First-principles data

GdZn2 (Imma); phonons alone in PBEsol, with the spins held in order, at 300 K; electron mean free path due to electron-phonon scattering at 300 K: 3.1 nm; phonon contribution to the electrical resistivity at 300 K: 55.06 μΩ-cm